Cl6 Cs2 Mn1 Pd1 in P4/mmm, #123 | r2SCAN+U+rVV10 | theoretical density 4.15 g/cm³ | energy relative to the most stable decomposition products 12 meV atom⁻¹
NaSb3O4Cl2 in Amm2 | r2SCAN+rVV10 | theoretical density 5.21 g/cm³ | energy relative to the most stable decomposition products 11 meV atom⁻¹ | cohesive energy (E_coh) 3.91 eV per atom
Np3 O10 Rb2 in I4/mmm, #139 | DFT-r2SCAN | theoretical density 7.56 g/cm³ | cohesive energy (E_coh) 5.61 eV per atom
B1 Ir3 Lu1 in Pm3̄m, #221 | DFT-r2SCAN | theoretical density 17.50 g/cm³ | cohesive energy (E_coh) 7.11 eV per atom | total DOS at the Fermi energy 0.45 per eV per atom
Ba2 Bi1 O6 Sb1 in C2/m, #12 | DFT-r2SCAN | theoretical density 7.41 g/cm³ | energy relative to the most stable decomposition products -42 meV atom⁻¹ | cohesive energy (E_coh) 4.83 eV per atom
Te5 Y1 in Fmm2, #42, no spin | r2SCAN+rVV10 | theoretical density 5.49 g/cm³ | cohesive energy (E_coh) 3.40 eV per atom | total DOS at the Fermi energy 0.404 per eV per atom
Bi2 Ir1 Rh1 Ti2 in I4̄2d, #122 | r2SCAN+D4 | theoretical density 11.09 g/cm³ | energy relative to the most stable decomposition products 39 meV atom⁻¹
Ag2CO3 in P21/m | DFT-r2SCAN | theoretical density 6.10 g/cm³ | energy relative to the most stable decomposition products -84 meV atom⁻¹ | cohesive energy (E_coh) 4.50 eV per atom [lab value: density 6077 kg/m³ (298 K)]
ThPt2Al2 in I4/mmm | DFT-PBE | theoretical density 11.51 g/cm³ | energy relative to the most stable decomposition products -17 meV atom⁻¹ | cohesive energy (E_coh) 5.94 eV per atom | total DOS at the Fermi energy 0.68 per eV per atom
Cr1 O8 P2 U1 in Cm, #8 | r2SCAN+U | theoretical density 5.57 g/cm³ | energy relative to the most stable decomposition products 61 meV atom⁻¹
Cu2 Ni5 O8 in Immm, #71 | DFT-r2SCAN | theoretical density 6.39 g/cm³ | energy relative to the most stable decomposition products 36 meV atom⁻¹ | cohesive energy (E_coh) 4.59 eV per atom | total DOS at the Fermi energy 0.12 per eV per atom
Ag1 Mn1 P2 Se6 in C2, #5 | r2SCAN+rVV10 | theoretical density 4.93 g/cm³ | energy relative to the most stable decomposition products -10 meV atom⁻¹ | cohesive energy (E_coh) 3.31 eV per atom | total DOS at the Fermi energy 0.39 per eV per atom